With PBE+U, we obtain for monoclinic AgV2TiF11 (space group C2/m, no. 12) a magnetic moment of 0.00 μB/formula unit.
With r²SCAN+rVV10, we obtain for monoclinic Ag4CuI4Br (space group P2_1, no. 4) a magnetic moment of 0.00 μB/formula unit.
With optB86b-vdW, we obtain for trigonal GaSCl (space group P-3m1, no. 164) a magnetic moment of 0.00 μB/formula unit.
Calculations on monoclinic MgGeSe3 (space group Pm, no. 6) with r²SCAN yield a magnetic moment of 0.00 μB/formula unit.
With r²SCAN, we obtain for orthorhombic Hg2CdSe3 (space group Imm2, no. 44) a magnetic moment of 0.00 μB/formula unit.
With PBE, we obtain for cubic Eu3BiN (space group Pm-3m, no. 221) a magnetic moment of 20.97 μB/formula unit.
Calculations on antifluorite K2O with HSE06 yield a magnetic moment of 0.00 μB/formula unit.
Calculations on Fe4CoSn2 (space group R-3m) with SCAN+rVV10 (remark: another spin order may be lower) yield a magnetic moment of 11.73 μB/formula unit.
With r²SCAN+rVV10, we obtain for monoclinic Sn5O6 (space group P2_1/c, no. 14) a magnetic moment of 0.00 μB/formula unit.
Calculations on cubic Fr2KYbCl6 (space group Fm-3m, no. 225) with r²SCAN+rVV10 yield a magnetic moment of 1.0 μB/formula unit.
Calculations on orthorhombic BeSiP2 (space group Cmmm, no. 65) with r²SCAN yield a magnetic moment of 0.00 μB/formula unit.
Calculations on tetragonal Mn2RhH (space group I-4m2, no. 119) with r²SCAN yield a magnetic moment of 0.00 μB/formula unit.
Calculations on trigonal Cs2UI6 (space group P-3m1, no. 164) with M06-SX (remark: another spin order may be lower) yield a magnetic moment of 2.00 μB/formula unit.
Calculations on tetragonal FeAu3 (space group I4/mmm, no. 139) with HISS (remark: another spin order may be lower) yield a magnetic moment of 3.65 μB/formula unit.
Calculations on hexagonal W2N3 with r²SCAN+rVV10 yield a magnetic moment of 0.00 μB/formula unit.
Calculations on monoclinic Fr2Si4O9 (space group C2/m, no. 12) with r²SCAN yield a magnetic moment of 0.00 μB/formula unit.
Calculations on pyrochlore La2Ir2O7 with r²SCAN (remark: the magnetic order is undecided) yield a magnetic moment of 0.00 μB/formula unit.
With HSE06, we obtain for monoclinic FeC2N2SeS (space group Cm, no. 8) (remark: not the ground state) a magnetic moment of 4.00 μB/formula unit.
Calculations on double perovskite Bi2FeCrO6 with HSE06 yield a magnetic moment of 2.0 μB/formula unit.
Calculations on Li8SiAs (space group P-3m1) with PBE yield a magnetic moment of 0.00 μB/formula unit.
With r²SCAN, we obtain for rhombohedral LaNb3O6 (space group R-3, no. 148) a magnetic moment of 0.00 μB/formula unit.
Calculations on Na3Ag3FeO4 (space group P63mc) with PBE+U yield a magnetic moment of 0.00 μB/formula unit.
With r²SCAN, we obtain for orthorhombic Y2Ru3Ga5 (space group Ibam, no. 72) a magnetic moment of 0.47 μB/formula unit.
With PBEsol, we obtain for hexagonal HfZr2 (space group P6/mmm, no. 191) a magnetic moment of 0.00 μB/formula unit.
With r²SCAN, we obtain for tetragonal Y5Cu2Ga (space group I4/mcm, no. 140) a magnetic moment of 0.83 μB/formula unit.
Calculations on Mg4B6O13 (space group I-43m) with HSE06 yield a magnetic moment of 0.00 μB/formula unit.
With r²SCAN+U+rVV10, we obtain for orthorhombic Tl2VBr2Cl4 (space group Immm, no. 71) a magnetic moment of 0.00 μB/formula unit.
Calculations on elpasolite Cs2NaCeBr6 with r²SCAN yield a magnetic moment of 1.0 μB/formula unit.
With r²SCAN, we obtain for RbPbBiF6 (space group P3) a magnetic moment of 0.00 μB/formula unit.
With r²SCAN+U+rVV10, we obtain for triclinic Ni3Si4O12 (space group P-1, no. 2) a magnetic moment of 0.00 μB/formula unit.
With r²SCAN, we obtain for NiRh2Bi6 (space group Cm) a magnetic moment of 0.00 μB/formula unit.
With rSCAN, we obtain for L12 FePt3 (space group Pm-3m, no. 221) (remark: not the ground state) a magnetic moment of 4.8 μB/formula unit.